Computed values

- In3ScAl2N6 [No. 157]: GGA-PBEsol unit cell volume (12 atoms) 161.2 Å³
- Ga2O3 [No. 62]: HSE06 unit cell volume 244.7 Å³, number of formula units Z 4
- InAl2PAs2 [No. 156]: PET-OMat-S (machine-learned potential) unit cell volume 146.6 Å³, number of formula units Z 1
- Zn3BeTe4 [P-43m]: r2SCAN+rVV10 unit cell volume (Z = 1) 213.0 Å³, volume per atom 26.63 Å³
- AuAg3In [Cm]: SevenNet-l3i5 (machine-learned potential) unit cell volume 192.2 Å³, number of atoms in the cell 10
- wurtzite LiBr [No. 186]: r²SCAN unit cell volume (Z = 2) 101.3 Å³, volume per atom 25.34 Å³
- TiMoVN3 [Imm2]: AM05 unit cell volume 111.2 Å³, number of atoms in the cell 12
- L12 Ni3Fe: LDA unit cell volume (4 atoms) 41.02 Å³, volume per atom 10.25 Å³